DFT results

Compound	Symmetry	Functional	Result
CrCs3Cl7	P2_1/c	r2SCAN+U+rVV10	field gradient Vzz (Cr) -5.75 ×10²¹ V/m²; field gradient's asymmetry (Cr) 0.77; quadrupole coupling size (Cr) 20.8 MHz; highest NQR line (Cr) 11.4 MHz
MgSc6Sb2	P-62m	r2SCAN	field gradient Vzz (Mg) 0.93 ×10²¹ V/m²; field gradient's asymmetry (Mg) 0.00; quadrupole coupling size (Mg) 4.47 MHz; highest NQR line (Mg) 1.34 MHz; field gradient Vzz (Sb) 2.21 ×10²¹ V/m²; field gradient's asymmetry (Sb) 0.00
Cs4Ca3PuCl12	Im-3m	r2SCAN+U	field gradient Vzz (Cs) 1.45 ×10²¹ V/m²; field gradient's asymmetry (Cs) 0.00; quadrupole coupling size (Cs) 0.120 MHz; highest NQR line (Cs) 0.026 MHz; field gradient Vzz (Ca) -0.91 ×10²¹ V/m²; field gradient's asymmetry (Ca) 0.02
thallium cadmium trifluoride	R3c	r2SCAN	field gradient Vzz (Tl) 3.73 ×10²¹ V/m²; field gradient's asymmetry (Tl) 0.00; field gradient Vzz (Cd) 1.13 ×10²¹ V/m²; field gradient's asymmetry (Cd) 0.00; field gradient Vzz (F) 7.24 ×10²¹ V/m²; field gradient's asymmetry (F) 0.05
BiAuSb2	C2/m	r2SCAN+rVV10	field gradient Vzz (Bi) -12.6 ×10²¹ V/m²; quadrupole coupling size (Bi) 129 MHz; highest NQR line (Bi) 21.4 MHz; field gradient Vzz (Sb) -6.89 ×10²¹ V/m²; field gradient's asymmetry (Sb) 0.15
demicheleite-(Cl) (bismuth thiochloride)	Pnma	r2SCAN+rVV10	field gradient Vzz (Bi) -36.1 ×10²¹ V/m²; field gradient's asymmetry (Bi) 0.35; quadrupole coupling size (Bi) 369 MHz; highest NQR line (Bi) 60.8 MHz; field gradient Vzz (S) -4.25 ×10²¹ V/m²; field gradient's asymmetry (S) 0.73
Tl6AtBr5	C2/m	r2SCAN+rVV10	field gradient Vzz (At) -4.18 ×10²¹ V/m²; field gradient's asymmetry (At) 0.47
Pd3Ge	Pnma	r2SCAN	field gradient Vzz (Ge) 3.33 ×10²¹ V/m²; field gradient's asymmetry (Ge) 0.13; quadrupole coupling size (Ge) 15.8 MHz; highest NQR line (Ge) 2.63 MHz
Ni2Fe3SnP6O24	R3	r2SCAN+U	field gradient Vzz (Sn) 0.81 ×10²¹ V/m²; field gradient's asymmetry (Sn) 0.00
Ca2HgAsP	Cmc21	r2SCAN	field gradient Vzz (As) -15.0 ×10²¹ V/m²; field gradient's asymmetry (As) 0.97; quadrupole coupling size (As) 112 MHz; highest NQR line (As) 64.4 MHz; field gradient Vzz (P) -6.92 ×10²¹ V/m²; field gradient's asymmetry (P) 0.46
AuNa3O2	P4_2/mnm	r2SCAN	field gradient Vzz (O) 10.6 ×10²¹ V/m²; field gradient's asymmetry (O) 0.05; quadrupole coupling size (O) 6.55 MHz; highest NQR line (O) 1.96 MHz
VMn2O5	C2/c	r2SCAN+U	field gradient Vzz (V) 2.47 ×10²¹ V/m²; field gradient's asymmetry (V) 0.27; quadrupole coupling size (V) 3.10 MHz; highest NQR line (V) 0.660 MHz
ordered ZnSn0.5Ge0.5N2	I-4	r2SCAN	field gradient Vzz (N) -3.06 ×10²¹ V/m²; field gradient's asymmetry (N) 0.98; quadrupole coupling size (N) 1.51 MHz; highest NQR line (N) 1.50 MHz
TaBi2YO8	Cmmm	r2SCAN	field gradient Vzz (Ta) -15.1 ×10²¹ V/m²; field gradient's asymmetry (Ta) 0.10; quadrupole coupling size (Ta) 1160 MHz; highest NQR line (Ta) 248 MHz
NaLaMgPoO6	P21/m	r2SCAN	field gradient Vzz (Po) -5.94 ×10²¹ V/m²; field gradient's asymmetry (Po) 0.26
SnAlSe	R-3m	r2SCAN+rVV10	field gradient Vzz (Se) -20.9 ×10²¹ V/m²; field gradient's asymmetry (Se) 0.00
Al2MnHf	Cmcm	r2SCAN	field gradient Vzz (Hf) -12.4 ×10²¹ V/m²; field gradient's asymmetry (Hf) 0.18; quadrupole coupling size (Hf) 1007 MHz; highest NQR line (Hf) 215 MHz; field gradient Vzz (Mn) -3.92 ×10²¹ V/m²; field gradient's asymmetry (Mn) 0.93
silver aluminium diselenide	R-3m	r2SCAN	field gradient Vzz (Ag) -19.5 ×10²¹ V/m²; field gradient's asymmetry (Ag) 0.00; field gradient Vzz (Al) 0.093 ×10²¹ V/m²; field gradient's asymmetry (Al) 0.00; quadrupole coupling size (Al) 0.328 MHz; highest NQR line (Al) 0.098 MHz
Bi2HoO4Cl	P4/mmm	r2SCAN	field gradient Vzz (Bi) -26.2 ×10²¹ V/m²; field gradient's asymmetry (Bi) 0.00; quadrupole coupling size (Bi) 267 MHz; highest NQR line (Bi) 44.6 MHz; field gradient Vzz (O) 6.39 ×10²¹ V/m²; field gradient's asymmetry (O) 0.96
Cu2BrCl3	C2/m	r2SCAN+U+rVV10	field gradient Vzz (Br) -24.6 ×10²¹ V/m²; field gradient's asymmetry (Br) 0.03; quadrupole coupling size (Br) 184 MHz; highest NQR line (Br) 92.0 MHz
SrGe7P12	R-3	r2SCAN	field gradient Vzz (Sr) -2.74 ×10²¹ V/m²; field gradient's asymmetry (Sr) 0.00; quadrupole coupling size (Sr) 20.2 MHz; highest NQR line (Sr) 3.37 MHz
LaMg2Ga4	Immm	r2SCAN	field gradient Vzz (La) -4.64 ×10²¹ V/m²; field gradient's asymmetry (La) 0.89; quadrupole coupling size (La) 23.1 MHz; highest NQR line (La) 4.53 MHz; field gradient Vzz (Mg) -1.47 ×10²¹ V/m²; field gradient's asymmetry (Mg) 0.32
GaY4CTe	Cmcm	r2SCAN	field gradient Vzz (Ga) -2.76 ×10²¹ V/m²; field gradient's asymmetry (Ga) 0.13; quadrupole coupling size (Ga) 11.4 MHz; highest NQR line (Ga) 5.73 MHz; field gradient Vzz (C) 0.96 ×10²¹ V/m²; field gradient's asymmetry (C) 0.06
NaCaB5O6(OH)6·5H2O	P-1	r2SCAN+rVV10	field gradient Vzz (Na) 0.46 ×10²¹ V/m²; field gradient's asymmetry (Na) 0.87; quadrupole coupling size (Na) 1.16 MHz; highest NQR line (Na) 0.651 MHz; field gradient Vzz (Ca) 1.16 ×10²¹ V/m²; field gradient's asymmetry (Ca) 0.57